Crystal	Symmetry	Case	Method	Result
rhombohedral Ti-Ni-Pd compound Ti4Ni3Pd	R-3m	-	DFT (r2SCAN)	real permittivity ε′ at 633 nm 2.6; imaginary permittivity ε″ at 633 nm 11
rhombohedral Zn5S4Te	R3m	at 3 GPa	r2SCAN+SOC	atomic volume 20.4 Å3/atom